Calculated properties

With RS-DDH, we obtain for Ag3VS2Se2 [Cmm2] a computed E_g of 1.9 eV.
With DFT (r2SCAN), we obtain for Ti2Fe [Cmcm] an average volume of titanium atoms by Bader partitioning of 12.3 Å³ and an average volume of iron atoms by Bader partitioning of 18.6 Å³.
Calculations on negative charge carriers (e⁻) in IrSe2 [Pnma] with r2SCAN+SOC (remark: The undoped crystal's own electrons and holes change the coefficient by 10 μV/K or more up to 10²¹ per cm³ at 300 K, up to 10²¹ at 600 K and up to 10²¹ at 900 K, and the second set's often at heavier doping and lower temperature too. Those values, of which some even have their sign reversed, hang on the overlap, and on giving electrons and holes the same relaxation time. r2SCAN can close a real gap. HSE06 gives these bands no gap) yield a maximum S²σ/τ at 300 K of 2.1 ×10¹⁰ W/(m K² s), a maximum S²σ/τ at 600 K of 1.2 ×10¹⁰ W/(m K² s) and a maximum S²σ/τ at 900 K of 0.50 ×10¹⁰ W/(m K² s).
Calculations on a Fe-for-Sn substitution (FeSn) in ilmenite-type CaSnO3 (1 in every 8 substituted) with DFT-PBEsol yield a net magnetic moment of the simulation cell (spin only) of 4 Bohr magnetons and a maximum local spin moment of 3.146 Bohr magnetons.